{"compound": "YAcFe2O6", "space_group": "Cm", "method": "r²SCAN+U", "distance to the convex hull [meV atom⁻¹]": 47, "density ρ [g/cc]": 7.19, "energy of formation including the spin-orbit interaction [eV per atom]": -2.811}
{"compound": "ZnP", "space_group": "Pbca", "method": "r2SCAN meta-GGA", "C11 [GPa]": 153, "C12 [GPa]": 54.6, "C13 [GPa]": 44.4, "C22 [GPa]": 176, "C23 [GPa]": 44.6, "C33 [GPa]": 157}
{"compound": "Co3CrO8", "space_group": "Cc", "method": "r2SCAN meta-GGA", "Curie–Weiss temperature [K]": -243}
{"compound": "BaYCr2O8", "space_group": "C2", "method": "r²SCAN+U", "C11 [GPa]": 72.4, "C12 [GPa]": 43.4, "C13 [GPa]": 34.7, "C22 [GPa]": 80.5, "C23 [GPa]": 35.7, "C33 [GPa]": 106}
{"compound": "Ba2CuO2Se", "space_group": "P4/mmm", "system": "for T = 600 K", "method": "r2SCAN meta-GGA", "intragrain lattice thermal conductivity along a for a grain size of 100 nm [W/m-K]": 2.1, "single-grain lattice thermal conductivity κl (b axis, 100 nm grain) [W/m-K]": 2.1, "lattice thermal conductivity along the c axis within a single 100 nm grain [W/m-K]": 0.92}
{"compound": "SrLaMnN4", "space_group": "P21/m", "method": "r2SCAN meta-GGA", "B/G": 2.33, "compressional wave velocity [km/s]": 4.66, "transverse elastic wave velocity vt [km/s]": 2.43, "mean sound velocity vm [km/s]": 2.72, "characteristic Debye temperature Θ [K]": 324, "lower limit of lattice thermal conductivity [W/m-K]": 0.85}
{"compound": "monolayer PbI2 in contact with NiSi2(110)", "method": "r²SCAN+rVV10", "work of separation without relaxation [J/m2]": 0.293, "interlayer spacing at the contact [Å]": 3.263, "WF of the contact [eV]": 4.881, "vacuum level with the sheet relative to that without it [eV]": -0.439}
{"compound": "C7H6BNO3", "space_group": "P21/c", "method": "r²SCAN+rVV10 shifted to the HSE06 gap", "direct absorption onset at α = 1 μm⁻¹ [eV]": 4.47, "calculated blueshift of the absorption onset from the bandgap [eV]": 0.02, "direct absorption onset at α = 10 μm⁻¹ [eV]": 4.50, "α_dir(589 nm) [per μm]": 0.00, "ideal solar cell efficiency for a 0.5 μm thick absorber with direct absorption only [%]": 0.0}
{"compound": "P63/mmc MoS2(0001) on Pnma SnSe(100)", "method": "r²SCAN+rVV10", "work of separation [J/m2]": 0.363, "minimum interfacial distance [Å]": 3.38, "dipole-induced potential shift at the interface [eV]": 0.172}
{"compound": "amorphous germanium-arsenic-tellurium-selenium (11 at.% Ge, 11 at.% As, 16 at.% Te and 62 at.% Se)", "method": "r2SCAN meta-GGA", "remark": "a learned potential made the glass", "dielectric constant κ (static)": 11.737}
{"compound": "Pt2SeS", "space_group": "P-4m2", "system": "electrons", "method": "HSE06 with spin–orbit coupling", "Seebeck coefficient S at T = 300 K and doping concentration 1e+18 cm⁻³ [μV K⁻¹]": -538, "Seebeck coefficient S at T = 300 K and doping concentration 1e+19 cm⁻³ [μV K⁻¹]": -342, "Seebeck coefficient S at T = 300 K and doping concentration 1e+20 cm⁻³ [μV K⁻¹]": -158, "Seebeck coefficient S at T = 300 K and doping concentration 1e+21 cm⁻³ [μV K⁻¹]": -46}
{"compound": "4H-SnS2", "space_group": "P63mc", "system": "point defect Mo_Sn, 1 of 8 replaced", "method": "r2SCAN meta-GGA", "remark": "doubtful: it includes the strain energy of another functional's geometry", "substitution energy E_sub [eV]": 0.06}
{"compound": "Y2MgIn3", "space_group": "Fmmm", "method": "r2SCAN meta-GGA", "unscreened Drude plasma energy [eV]": 3.34, "lowest of the three principal unscreened plasma energies [eV]": 3.03, "lowest plasmon energy [eV]": 12.17, "solar absorptance of an opaque sample [%]": 44, "T_vis of a 10 nm film [%]": 20, "width of the energy range where the principal components of Re ε differ in sign [eV]": 0.00}
{"compound": "Mg7Pd2Ga2", "space_group": "C2/m", "method": "r2SCAN meta-GGA", "K0 [GPa]": 66}
{"compound": "amorphous Si-Zr-B-O (cation ratio Si:Zr:B = 64:23:13)", "method": "r2SCAN meta-GGA", "remark": "a learned potential made the glass", "dielectric constant κ (static)": 6.430}
{"compound": "SrBiO2Br", "space_group": "Cmcm", "system": "Pb on Bi's site, in the growth that favours it most", "method": "r²SCAN with HSE06 band edges", "ΔHf (EF = E_VBM + Eg/2) [eV]": -0.30}
{"compound": "KTl2IrBr8", "space_group": "P2/m", "method": "r²SCAN+rVV10", "calculated E_gap with SO coupling [eV]": 0.00}
{"compound": "C4H2N5NaO", "space_group": "P21/c", "method": "r²SCAN+rVV10", "elastic shear modulus [GPa]": 7.2, "elastic modulus [GPa]": 19.3, "lateral contraction ratio ν": 0.34, "density ρ [g/cc]": 1.53, "K [GPa]": 17.8, "universal anisotropic index": 3.8}
{"compound": "Zr2CuAuIn2", "space_group": "Pm", "method": "r2SCAN meta-GGA", "average Bader charge of Zr [e]": 1.61, "average Bader charge of Cu [e]": -1.15, "average Bader charge of Au [e]": -1.81, "average Bader charge of In [e]": -0.13}
{"compound": "Ag2MgZr2F14", "space_group": "C2/m", "method": "r2SCAN meta-GGA", "B/G": 2.50, "compressional wave velocity [km/s]": 5.30, "transverse elastic wave velocity vt [km/s]": 2.71, "mean sound velocity vm [km/s]": 3.03, "characteristic Debye temperature Θ [K]": 372, "lower limit of lattice thermal conductivity [W/m-K]": 1.0}
{"compound": "Ti2NbAu", "space_group": "P4/mmm", "system": "keeping the Zr2NbAu lattice", "method": "DFT (PBEsol)", "lowest zone-center optical phonon frequency (negative if imaginary) [cm⁻¹]": 79.09}
{"compound": "LiNb3O8", "space_group": "C2/c", "method": "r2SCAN meta-GGA", "B/G": 1.81, "compressional wave velocity [km/s]": 6.09, "transverse elastic wave velocity vt [km/s]": 3.44, "mean sound velocity vm [km/s]": 3.82, "characteristic Debye temperature Θ [K]": 504, "lower limit of lattice thermal conductivity [W/m-K]": 1.4}
{"compound": "MgGaAlSe4", "space_group": "I-4", "method": "r²SCAN and r²SCAN+rVV10", "remark": "signs depend on the cell's orientation", "r63^ion [pm/V]": 0.05, "r41^ion [pm/V]": 0.01, "r13^ion [pm/V]": -0.03, "r51^ion [pm/V]": -0.16}
{"compound": "Sr2TaN3", "space_group": "C2/c", "system": "C on N's site, site 4e at 0 0.58 0.25, in the growth that favours it most", "method": "r²SCAN with HSE06 band edges", "remark": "further charges may be stable", "E_f(q = +2, EF = E_VBM) [eV]": -0.44, "E_f(q = +1, EF = E_VBM) [eV]": 1.08, "E_f(q = 0, EF = E_VBM) [eV]": 1.79, "E_f(q = -1, EF = E_VBM) [eV]": 2.69}
{"compound": "Ni3Cu5", "space_group": "P4mm", "method": "MS-PBEl", "D(E) averaged from about 0.2 eV below to about 0.2 eV above EF [states/eV per atom]": 0.856}
{"compound": "Be3Sb2", "space_group": "Ia-3", "system": "no spin", "method": "HSE06+D3", "calculated electronic band gap [eV]": 0.20}
{"compound": "Mn6Co5Ru", "space_group": "Immm", "method": "r2SCAN meta-GGA", "d ln μ/d ln V of the magnetic moment μ": 0.53, "K [GPa]": 200}
{"compound": "Re3Si", "space_group": "Fm-3m", "system": "on the lattice of Ti3Si", "method": "HSE06 hybrid DFT", "D(E) averaged from about 0.2 eV below to about 0.2 eV above EF [states/eV per atom]": 0.647}
{"compound": "Ta2Pd6Pt", "space_group": "C2/m", "method": "r2SCAN meta-GGA", "unscreened Drude plasma energy [eV]": 3.41, "lowest of the three principal unscreened plasma energies [eV]": 2.94, "lowest plasmon energy [eV]": 9.61, "solar absorptance of an opaque sample [%]": 41, "T_vis of a 10 nm film [%]": 18, "width of the energy range where the principal components of Re ε differ in sign [eV]": 0.00}
{"compound": "Ca2MgP2", "space_group": "Cmc21", "method": "r2SCAN meta-GGA", "band gap pressure coefficient [meV/GPa]": -42.6, "calculated dE_g/d ln V [eV]": 2.20, "K [GPa]": 51.7}
{"compound": "SrCa2AsCl3", "space_group": "P4/mmm", "method": "r²SCAN with spin–orbit coupling", "spin splitting of the valence band [meV]": 0.00, "valence-band spin-splitting coefficient α [eV Å]": 0.00, "conduction band spin-splitting energy [meV]": 0.00, "conduction-band spin-splitting coefficient α [eV Å]": 0.00}
{"compound": "weberite-type Na2NiInF7", "space_group": "Pnma", "method": "r²SCAN+U", "remark": "without LO-TO splitting", "highest phonon wavenumber at q = 0 (without LO–TO splitting) [cm⁻¹]": 544}